Calculated properties

H₄Mg₃O (space group Cmcm, No. 63) by r2SCAN+rVV10 → lattice thermal conductivity along a at 300 K by the Boltzmann equation in r2SCAN 15.86 W/(m K), lattice thermal conductivity along b at 300 K by the Boltzmann equation in r2SCAN 10.28 W/(m K), lattice thermal conductivity along c at 300 K by the Boltzmann equation in r2SCAN 21.41 W/(m K), free path beyond which half of the heat is carried at 300 K by the Boltzmann equation in r2SCAN 65.6 nm, mean lattice thermal conductivity with one isotope of each element at 300 K by the Boltzmann equation in r2SCAN 16.41 W/(m K), share of the heat-carrying phonons' scattering that is by four-phonon collisions at 300 K by the Boltzmann equation in r2SCAN 7.0 %
magnesium dicarbide (space group P4₂/mnm, No. 136) by HSE06 hybrid DFT → electronic permittivity 3.83, refractive index 1.96, birefringence 0.146, reflectance below the gap 0.105, electronic polarisability 4.43 Å³ per formula unit
BeCu₂SiTe₄ (space group I4̄2m, No. 121) by PET-OMAD-S (machine-learned potential) → bulk modulus 59 GPa
CsKSnTe3 (space group P21/c), temperature: 300 by Boltzmann equation in PET-MAD, on a structure that the potential relaxed and DFT didn't → mean width of the phonons, as a share of their frequency, at 300 K by the Boltzmann equation in a learned potential 9.14 %
CdLi₂O₄Si (space group Pnma, No. 62) by r2SCAN meta-GGA → rms displacement along one axis at 0 K (Li) 0.079 Å, rms displacement along one axis at 0 K (Cd) 0.040 Å, rms displacement along one axis at 0 K (Si) 0.042 Å, rms displacement along one axis at 0 K (O) 0.056 Å
vanadium aluminium carbide MAX phase, under uniaxial strain of -3% in the [112̄0] direction, other dimensions fixed by HSE06 hybrid DFT → density of states within about 0.2 eV of the Fermi level 0.392 states/eV per atom, energy relative to the unstrained cell 12.03 meV/atom, uniaxial stress, positive in tension -11.46 GPa
AgLaS₃Sr (space group C2/m, No. 12) by r2SCAN+rVV10 → electrons per atom (filled shells, Ag 4d) 9.9, band centre from the valence band top (filled shells, Ag 4d) -3.37 eV, electrons per atom (filled shells, La 5d) 1.8, electrons per atom (filled shells, La 4f) 0.2, band centre from the valence band top (filled shells, La 4f) -1.76 eV, electrons per atom (filled shells, S 3p) 5.0
ordered Mg₀.₂₅Hg₀.₂₅Zn₀.₅S(1 1 0) surface (space group I4̄2m, No. 121), MgHgS₂ termination above Zn₂S₂, from the bulk band edges by r2SCAN meta-GGA → surface ionization energy 6.2 eV
YSi₂ (001) [I4₁/amd]/Sr₃As₄ (110) [Fdd2] interface by r2SCAN+rVV10 (remark: this method failed a lab check: work of separation) → work of separation 1.03 J/m²
cadmium(II) selenide (space group Pm3̄n, No. 223) by r2SCAN+rVV10 shifted to the HSE06 gap → refractive index at long wavelengths 2.27, electronic permittivity 5.14, refractive index at 589 nm 2.48, onset of direct absorption at 1 per μm 1.69 eV, calculated onset above band gap 0.02 eV, onset of direct absorption at 10 per μm 2.94 eV [experiment: CdSe (P63mc): refractive index 2.5 (300 K), electronic permittivity 6.4]
Al₂CdP₄Si (space group I4̄, No. 82) by HSE06 hybrid DFT → calculated least direct gap 2.07 eV, calculated band gap with spin-orbit coupling 2.05 eV
amorphous silicon barium magnesium oxynitride (Ba/(Si+Ba+Mg) = 0.28, Mg/(Si+Ba+Mg) = 0.13, N/(N+O) = 0.43) by r2SCAN+rVV10 (remark: a learned potential made the glass) → mean Born charge (Ba) 2.67 e, mean Born charge (Mg) 2.04 e, mean Born charge (N) -2.32 e, mean Born charge (O) -1.97 e, mean Born charge (Si) 2.97 e
AgScSnS3 (space group Pnma) by r2SCAN meta-GGA → r2SCAN gap without the coupling 1.56 eV
GeS₄TlY (space group P2₁/m, No. 11) by r2SCAN+rVV10 → quadrupole coupling size (Ge) 13.2 MHz, highest NQR line (Ge) 2.20 MHz
Ag2GeTe3 (space group Imm2) by r2SCAN+rVV10 → permittivity at 633 nm (ε1) 6.8, permittivity at 633 nm (ε2) 5.1
hexagonal GaInO₃ (space group P6₃/mmc, No. 194) by HSE06 hybrid DFT → magnetic moment 0.0 μB/atom
O₁₂Sc₅Tc₂ (space group C2/m, No. 12) by r2SCAN meta-GGA → hole mass (along a) 2.7 m_e, hole mass (along b) 8.7 m_e, hole mass (normal to the ab plane) 20 m_e
C₁₂H₁₆Cl₃N₈Ru (space group C2/c, No. 15) by r2SCAN+rVV10 → energy above hull 185 meV/atom, cohesive energy 4.66 eV/atom, density 1.87 g/cm³
As₂CaCuNi (space group I4̄m2, No. 119) by r2SCAN meta-GGA → bulk modulus 89 GPa
FeB-type thorium monosilicide by PBEsol + spin-orbit coupling → resistivity at 300 K 75 μΩ cm
Ni₁₆Y₂Zn (space group R3m, No. 160) by r2SCAN meta-GGA → resistivity times mean free path along worst axis 18.1 ×10⁻¹⁶ Ω m², spin polarisation of current 66 %
Y2ZrInC (space group P4/mmm), Cd substituting for In, 1 in 6 by DFT-LDA (remark: doubtful: it includes the strain energy of another functional's geometry) → substitution energy 0.9 eV
La₆O₁₂W (space group R3̄, No. 148) by AMSET without the carriers' screening of phonons (r2SCAN's bands fitted to HSE06's, with spin-orbit coupling) → mobility of electrons at 900 K by AMSET 0.0 cm²/(V s), peak power factor with electrons at 900 K by AMSET 0.2 μW/(cm K²), Seebeck coefficient with 10¹⁹ electrons per cm³ at 900 K by AMSET -585 μV/K, peak figure of merit with electrons at 900 K for an assumed lattice 0.02, mobility of electrons at 900 K by AMSET along the second-best axis 0.0 cm²/(V s), rate at which polar phonons scatter electrons in the pure crystal at 900 K 461.2 per ps
BeTe (110) [F4̄3m]/ZnSnP₂ (110) [I4̄2d] interface by r2SCAN+rVV10 (remark: not checked against measurements) → valence offset (film less substrate) 0.14 eV, conduction offset (film less substrate) 0.88 eV